First-principles data

compound & symmetry & method & result \\
\hline
Tm2CS & R-3m & r²SCAN+rVV10 & unit-cell volume (hexagonal axes) 211.9 Å³; number of atoms in the cell 12 \\
YTaN$_{2}$O & Pmc2$_{1}$ & PET-OMat-S (machine-learned potential) & unit-cell volume 128.3 Å³; number of atoms in the cell 10 \\
GaSbO4 & Cmmm & r2SCAN & unit-cell volume 129.2 Å³; number of formula units Z 2 \\
Hg$_{2}$Al$_{7}$InSb$_{8}$Te$_{2}$ & Pm & PBEsol & unit-cell volume 614.8 Å³; number of formula units Z 1 \\
Zr$_{8}$Co$_{2}$RhCu & C222 & r2SCAN & unit-cell volume 455.5 Å³; number of formula units Z 2 \\
ordered In$_{0.75}$Ga$_{0.25}$Bi & P$\bar{4}$3m & LDA & unit-cell volume (8 atoms) 281.8 Å³ \\
Ag3Sb & P63/mmc & r2SCAN & unit-cell volume (Z = 2) 155.3 Å³ \\
cubic caesium calcium bromide & - & PBE+D3(BJ) & unit-cell volume 183.3 Å³; number of formula units Z 1; volume per atom 36.67 Å³ \\
LaNi2Si2 & P4/nmm & r2SCAN & unit-cell volume 160.8 Å³; number of formula units Z 2; volume per atom 16.08 Å³ \\
PbMgO$_{2}$ & P4mm & rev-vdW-DF2 & unit-cell volume (4 atoms) 70.03 Å³ \\
ZrNbW$_{2}$N$_{4}$ & Pmm2 & PBEsol & unit-cell volume 83.59 Å³; number of formula units Z 1 \\
Zr$_{6}$PtCu & Pm$\bar{3}$ & r²SCAN+SOC & unit-cell volume (Z = 1) 161.0 Å³ \\